DFT results

| crystal | space group | case | theory | remark | result |
|---|---|---|---|---|---|
| Sr2CuFeO3S | P4/nmm | - | PBEsol+DMFT | - | max. long-lived d moment (PM state) 4.623 μB; highest instantaneous on-site magnetic moment of the d electrons 4.657 μB |
| PdTe | Imm2, orthorhombic | - | DFT (r2SCAN) | - | nearest-neighbour bond length d(Pd–Te) 2.60 angstrom |
| Ca2Ge2Bi | Cmmm | - | r2SCAN+rVV10 | elastically unstable | mass density 5.63 g/cc |
| ZnBeS2 | Pmc21, orthorhombic | - | DFT (r2SCAN) | - | mean net atomic charge of Zn from Bader analysis 0.96 e; mean net atomic charge of Be from Bader analysis 1.68 e; mean net atomic charge of S from Bader analysis -1.32 e |
| CaLa2YSb4 | P2/m, monoclinic | - | r2SCAN+rVV10 | - | Fermi-level DOS including spin-orbit effects 0.50 per eV per atom |
| Na2ScInCl6 | R3, rhombohedral | [1-100] axis strained uniaxially by +1.5% | DFT (r2SCAN) | doubtful | electron effective mass 5.43 m0 |
| BiSbS3 | Pnma, orthorhombic | - | r2SCAN+rVV10 and r2SCAN | - | band center of the strongest IR absorption 117 cm^-1; integrated intensity of the strongest infrared absorption band 1680 km/mol; total integrated IR intensity 3834 km/mol; highest longitudinal-optic (LO) polar mode frequency 314 cm^-1 |
| TaV4Ru5 | P4/mmm, tetragonal | - | DFT (r2SCAN) | - | nearest-neighbour bond length d(V–Ru) 2.49 angstrom; nearest-neighbour bond length d(Ta–Ru) 2.88 angstrom |
| Y3PS2 | C2/m, monoclinic | C2/m ordered phase | MACE-MPA-0 (machine-learned potential) | - | vt (polycrystal) 3.393 km s⁻¹; θD^el 400.9 K |
| In0.25Ga0.75As0.5Sb0.5/AlAs1−xSbx (x = 0.5625) interface, pseudomorphic on GaSb(001) | - | - | HSE06 with spin–orbit coupling | - | CBO (AlAs0.4375Sb0.5625 − In0.25Ga0.75As0.5Sb0.5) 0.642 eV; VBO (In0.25Ga0.75As0.5Sb0.5 − AlAs0.4375Sb0.5625) 0.414 eV; computed energy gap of In0.25Ga0.75As0.5Sb0.5 0.246 eV; computed energy gap of AlAs0.4375Sb0.5625 1.303 eV |
| ordered Rb0.5Na0.5Au2 | F-43m, cubic | - | DFT (r2SCAN) | - | average volume per atom 22.0 Å^3/atom |
| TlFe2S2 | Cmcm, orthorhombic | - | DFT (r2SCAN) | - | main component Vzz of the EFG tensor at Tl -0.77 ×10²¹ V/m²; thallium electric field gradient (EFG) asymmetry parameter 0.93; main component Vzz of the EFG tensor at Fe -2.67 ×10²¹ V/m²; iron electric field gradient (EFG) asymmetry parameter 0.14 |
| CaZn2CoTe4 | P3m1 | - | DFT (r2SCAN) | - | mass density 5.66 g/cc; decomposition energy (negative if stable) 57 meV per atom; E_coh 3.09 eV atom⁻¹; DOS at EF 0.17 per eV per atom |
| V2O3(SeO3)2 | P21/c, monoclinic | - | r2SCAN+rVV10 with HSE06 band edges | only lower bounds | n-type Fermi-level limit below the conduction band edge -0.33 eV |
| AgTa2F11 | Ibam, orthorhombic | - | DFT (r2SCAN) | - | average volume per atom 15.2 Å^3/atom |
| Sc6MgAl | P4/mmm, tetragonal | - | DFT (r2SCAN) | - | volume-specific absorption cross-section σ_abs/V of a small sphere in H₂O (400–700 nm) 24 μm²/μm³; volume-specific absorption cross-section σ_abs/V of a small sphere in H₂O (700–1350 nm) 6.0 μm²/μm³ |